Computed values

P4/mmm TiAl(101) on I41/amd SrCu2O2(100)
functional: r²SCAN+rVV10
remark: this method failed a lab check: work of separation
ideal work of separation: 2.07 J/m²

tetragonal Cd2RuZr3 (P4/mmm, No. 123)
functional: r²SCAN
lowest q = 0 optical phonon frequency ν_opt (minus sign if imaginary): 63.55 1/cm

tetragonal ZnMgTe2 (I-42d, No. 122), negative charge carriers (e⁻)
functional: r²SCAN+SOC
(S²σ/τ)_max at room temperature: 18 ×10¹⁰ W/(m K² s)
(S²σ/τ)_max at T = 600 K: 55 ×10¹⁰ W/(m K² s)
(S²σ/τ)_max at T = 900 K: 89 ×10¹⁰ W/(m K² s)

trigonal SnInYCl6 (P312, No. 149)
functional: r²SCAN+rVV10
Vzz(Y): 0.57 ×10²¹ V/m²
ηQ(Y): 0.00
Vzz(In): 0.72 ×10²¹ V/m²
ηQ(In): 0.00
modulus of the indium nuclear quadrupole coupling e²Qq/h: 13.4 MHz
In NQR frequency ν_NQR (highest line): 2.24 MHz

non-crystalline Si–C–N (45 at.% Si, 16 at.% C and 39 at.% N, 2.666 g/cm3)
functional: r²SCAN+rVV10
remark: a learned potential made the glass; this method failed its lab check; its conductivities tend to be low
κAF at 100 K: 0.485 W/m-K
κAF at 150 K: 0.777 W/m-K
κAF at 200 K: 0.998 W/m-K
κAF at 250 K: 1.16 W/m-K
κAF at 400 K: 1.43 W/m-K
κAF at 500 K: 1.52 W/m-K

orthorhombic Ga4Ni4Pr3 (Immm, No. 71), (107) surface
functional: RPBE
ΔE_N (RPBE): -0.72 eV

orthorhombic Bi2BaO6 (Fddd, No. 70), negative charge carriers (e⁻)
functional: r²SCAN+SOC
Seebeck coefficient α for a doping density of 1e+18/cm³ at 900 K: -544 uV/K
Seebeck coefficient α for a doping density of 1e+19/cm³ at 900 K: -348 uV/K
Seebeck coefficient α for a doping density of 1e+20/cm³ at 900 K: -166 uV/K

triclinic Ag10Si3S11 (P-1, No. 2), H interstitial, in the growth regime where the defect forms most readily
functional: r²SCAN with HSE06 band edges
formation energy (EF = Eg/2): 1.44 eV

Rb3ZnF6 (P-1)
functional: PBEsol
density ρ: 4.000 g/cm³
mean NN distance: 2.192 Å
a: 6.201 Å
unit-cell edge length b: 6.247 Å
lattice parameter c: 6.410 Å
average distance from the Rb site to its 6 nearest neighbors: 2.810 Å

tetragonal Sn2InNi2Co2Sc (P-4m2, No. 115), (112) surface
functional: r²SCAN
specific surface energy: 0.98 J/m²

SrHgGeSe4 (Ama2)
functional: r²SCAN+rVV10 and r²SCAN
C11: 57.0 GPa
C12: 18.1 GPa
C13: 25.4 GPa
C22: 57.1 GPa
C23: 24.6 GPa
C33: 83.7 GPa

orthorhombic CuNa2As (Cmcm, No. 63)
functional: ensemble Monte Carlo (on r²SCAN's valleys corrected by HSE06)
remark: with imaginary phonons left out
drop in electron drift velocity from its peak to its value at twice the peak field: 27 %
peak electron drift velocity: 1.15 10⁷ cm/s
field strength at which the electron drift velocity rises to 90% of its maximum: 37 kV/cm
electron mobility parallel to the electric field (Monte Carlo): 310 cm²/Vs
field E_peak of maximum electron drift velocity: 52 kV/cm
average carrier energy for electrons under a 100 kV/cm applied field: 0.656 eV

monoclinic ScCuTe2 (C2/m, No. 12)
functional: HSE06+SOC
thermopower S (undoped, T = 300 K): 291 uV/K
thermopower S (undoped, T = 600 K): 150 uV/K
thermopower S (undoped, T = 900 K): 106 uV/K

rhombohedral PtY8P3Te4 (R-3m, No. 166)
functional: r²SCAN+rVV10
Vzz(P): -0.59 ×10²¹ V/m²
ηQ(P): 0.31

tetragonal Cu9SbAs2S12 (I-42m, No. 121)
functional: r²SCAN
remark: may be too low, without LO-TO splitting
upper limit of the phonon spectrum: 343 1/cm

monoclinic Ga2Ag2Te3Se (C2, No. 5), (110) surface, top layer Ag, then Te, from the bulk band edges
functional: r²SCAN+rVV10
surface electron affinity χ: 4.25 eV

tetragonal MoNb2 (I4/mmm, No. 139)
functional: r²SCAN
ε″ (interband, 3 eV): 20
ε″ (interband, 5 eV): 20

rhombohedral PuCd2AgO6 (R3, No. 146)
functional: r²SCAN
conduction-band effective mass: 3.20 m0

monoclinic SrMn4Cm3O12 (Pm, No. 6)
functional: r²SCAN+U
DOS at EF with SOC: 0.10 per eV per atom

rhombohedral MgBiO3 (R3, No. 146), absolute temperature 300 K
functional: r²SCAN
κph: 3.5 W/m-K
phonon thermal conductivity of the isotopically pure crystal: 3.5 W/m-K
κ_lat (grain size 100 nm): 2.3 W/m-K
lattice thermal diffusivity αL: 1.3 mm²/s
isochoric heat capacity Cv: 2.66 MJ/(m³ K)
heat-capacity-weighted mean anharmonic linewidth relative to frequency (%): 3.1

trigonal Cr5Se8 (P-3m1, No. 164)
functional: r²SCAN
avg. Bader vol. (Cr): 10.5 Å^3
avg. Bader vol. (Se): 26.4 Å^3

Pb4S2SeTe (P-1), neutral Li interstitial, 32-atom cell, from the pure elements
functional: PBEsol
defect formation energy: -0.46 eV

monoclinic Ga7P4As3 (Cm, No. 8), substitutional Mg on the Ga site (site 7 of 7), 1/14 substitution
functional: PET-MAD-S 1.6 (machine-learned potential)
ΔE_sub: 0.20 eV

rhombohedral Ni9Mg2Ca (R-3m, No. 166), (02-21) surface
functional: r²SCAN
remark: on (02−21), next to Ca, Mg and Ni
r2SCAN energy of H2 fragments coadsorbed on neighboring sites: -1.41 eV

hexagonal GaZr4C2S (P-6m2, No. 187)
functional: PBEsol
bulk resistivity at room temperature: 25.4 micro-ohm cm

SrTa4O11(10-12) [P6_322]/BeS(110) [F-43m]
functional: r²SCAN+rVV10 with HSE06 band edges
VBO (film − the substrate): -2.83 eV
CBO (film − the substrate): -1.99 eV

NiSi3P4(102) [I-42m]/HfO2(110) [Fm-3m]
functional: r²SCAN+rVV10 with HSE06 band edges
VBO (film − the substrate): 4.17 eV
CBO (film − the substrate): -0.35 eV

Al2SbP (I-42d), interstitial H
functional: r²SCAN+rVV10
volume occupied by a single inserted H atom: 1.7 Å^3
ΔM_tot of the cell on adding one H atom: 0.83 μ_B

orthorhombic Al2Ga2N3P (Cmm2, No. 35), ε_biax = +1% in the (001) plane
functional: PBEsol
lowest q = 0 optical phonon frequency ν_opt (minus sign if imaginary): 147.6 1/cm

monoclinic HfScY2N4 (P2/m, No. 10)
functional: r²SCAN
first-neighbor distance r(Hf–N): 2.26 Å
first-neighbor distance r(Sc–N): 2.30 Å
first-neighbor distance r(Y–N): 2.39 Å

orthorhombic Al5P2As3 (Imm2, No. 44)
functional: WC
remark: doubtful
conduction-band effective mass: 0.31 m0

tetragonal ZnWNb2 (P4/mmm, No. 123)
functional: r²SCAN
real part of the dielectric function at 633 nm: 2.5
ε″(633 nm): 32